Calculated properties

formula, symmetry, method, remark, result
SrPt₃Bi₃, P6₃/m, r²SCAN+rVV10, -, volume of the conventional unit cell 354.2 Å³; number of formula units Z 2
HfSnTe3, Pnma, r²SCAN+rVV10, -, unit cell volume 656.2 Å³; number of atoms in the cell 20; volume per atom 32.81 Å³
InSbS, C2/m, PET-OMat-S+D3(BJ) (machine-learned potential), -, unit cell volume 336.7 Å³; number of formula units Z 4
HgGa₂S₄, Ama2, SevenNet-l3i5 (machine-learned potential), -, cell volume V 667.0 Å³; number of formula units Z 4
W, P63/mmc, r²SCAN, -, volume of the unit cell 32.58 Å³; number of atoms in the cell 2
CO, Pnma, PBEsol+D4, doubtful: it relaxed to a cell whose proportions differ from the given one's by over 8%, cell volume 181.6 Å³; number of formula units Z 4
InVF₆, Fm-3m, r²SCAN, -, unit cell volume 514.5 Å³; number of formula units Z 4
RbIrTaO₆, Imm2, r²SCAN+rVV10, -, unit cell volume (Z = 4) 541.8 Å³; volume per atom 15.05 Å³
Ag₂Sn, Fm-3m, PBEsol, -, volume of the conventional unit cell 262.4 Å³; number of formula units Z 4
HgSn₂As₂, R-3m, r²SCAN+rVV10, -, "unit cell volume (hexagonal axes, Z = 3) 380.6 Å³; volume per atom 25.37 Å³"
CGe₃, Pmmn, MACE-MPA-0 (machine-learned potential), doubtful: it relaxed to a cell whose proportions differ from the given one's by over 8%, conventional cell volume (Z = 2) 135.2 Å³
fcc Ru, -, PBE, -, volume of the conventional unit cell (4 atoms) 55.19 Å³
FePt, P4/nmm, PBEsol, -, cell volume (Z = 2) 53.66 Å³; volume per atom 13.42 Å³
Mn2PuO6, Pnnm, r²SCAN+U, -, conventional cell volume 221.8 Å³; number of formula units Z 2
SrAg₅Te₄, Immm, r²SCAN+rVV10, -, unit-cell volume 549.2 Å³; number of formula units Z 2; volume per atom 27.46 Å³
Hf₂MoFe, Fm-3m, r²SCAN-L, -, cell volume 268.8 Å³; number of formula units Z 4
Lu₃O₃(BO₃), Pnma, r²SCAN, -, cell volume V 483.2 Å³; number of formula units Z 4
tetragonal Na₃PS₄, P-42₁c, r²SCAN, -, unit cell volume 341.0 Å³; number of formula units Z 2
KBiO₂, R-3m, PBE, -, volume of the unit cell (hexagonal axes) 215.0 Å³; number of atoms in the cell 12
TiVMo₄, C2/m, r²SCAN, -, unit cell volume (12 atoms) 182.3 Å³
CuAl, P-6m2, EAM (force field), doubtful: it relaxed to a cell whose proportions differ from the given one's by over 8%, unit-cell volume (2 atoms) 28.66 Å³
LiSc₄Ir₂, R-3m, r²SCAN, -, cell volume (hexagonal axes) 400.4 Å³; number of formula units Z 3
Sc₆B₈NF, R3m, r²SCAN, -, "volume of the unit cell (hexagonal axes, Z = 3) 508.8 Å³"
α-WB, -, PBEsol, -, cell volume V 164.5 Å³; number of formula units Z 8
ordered ZnGa₂Se₂.₅S₁.₅, P2₁, r²SCAN, -, volume of the unit cell (28 atoms) 639.0 Å³
CaLaSbBr₂, P2₁/m, PBE, -, unit-cell volume (Z = 2) 374.3 Å³; volume per atom 37.43 Å³
Pb2HfTiO6, Fm-3m, PBE+U, -, volume of the conventional unit cell 543.6 Å³; number of formula units Z 4; volume per atom 13.59 Å³
Ir₂B₃, P6₃/mmc, PBEsol, -, volume of the unit cell 100.3 Å³; number of atoms in the cell 10
BiS₂, Pa-3, r²SCAN+D3(BJ), -, unit cell volume 300.8 Å³; number of atoms in the cell 12
LiScNiPb, F-43m, PBEsol, -, unit cell volume (Z = 4) 254.9 Å³
La2Ir6Zn, P-3m1, PBEsol, -, conventional cell volume 161.9 Å³; number of formula units Z 1; volume per atom 17.99 Å³
C12H8AuN5O3, C2, r²SCAN+D3(BJ), -, unit cell volume 652.4 Å³; number of atoms in the cell 58